Calculated properties

1. Pt2Al3 (space group P-3m1, trigonal): PW91 volume of the conventional unit cell (Z = 1) 81.78 Å³
2. NbWO4 (space group I-4m2, tetragonal): PBE unit cell volume (12 atoms) 137.1 Å³, volume per atom 11.43 Å³
3. Sr3PoO6 (space group P21/c, monoclinic): r2SCAN volume of the conventional unit cell (Z = 2) 315.2 Å³
4. MgAg3B (space group P63/mmc, hexagonal): r2SCAN volume of the conventional unit cell 156.6 Å³, number of formula units Z 2, volume per atom 15.66 Å³
5. Al2P (space group P-3m1, trigonal): r²SCAN+rVV10 volume of the conventional unit cell (Z = 2) 99.35 Å³
6. TlAsS2 (space group R3m, rhombohedral): PBEsol unit cell volume (hexagonal axes) 265.8 Å³, number of formula units Z 3
7. NbZrTi2N4 (space group Pmm2): SevenNet-l3i5 (machine-learned potential) cell volume 84.34 Å³, number of atoms in the cell 8
8. NbNi15Sn4 (space group P4/mmm): r2SCAN cell volume V (20 atoms) 248.8 Å³, volume per atom 12.44 Å³
9. Ho3CrO6 (space group R-3, rhombohedral): r²SCAN+U unit cell volume (hexagonal axes) 792.0 Å³, number of atoms in the cell 60, volume per atom 13.20 Å³
10. TiVN (space group P3m1): LDA volume of the unit cell (3 atoms) 32.69 Å³
11. MnFeSi5 (space group P-1, triclinic): r2SCAN cell volume V 367.4 Å³, number of atoms in the cell 28
12. YNi2Si2 (space group I4/mmm, tetragonal): r2SCAN unit cell volume 148.3 Å³, number of atoms in the cell 10
13. Ca2TaO4 (space group I4/mmm, tetragonal): TM volume of the conventional unit cell (Z = 2) 190.4 Å³
14. ZrNbV4 (space group F-43m, cubic): PBEsol unit cell volume (Z = 4) 367.0 Å³
15. Ag2HgGeSeS3 (space group Cm, monoclinic): r2SCAN volume of the unit cell (16 atoms) 382.1 Å³
16. ordered Sn0.25Si0.625Ge0.125 (space group P3m1, trigonal): r2SCAN unit cell volume (8 atoms) 190.7 Å³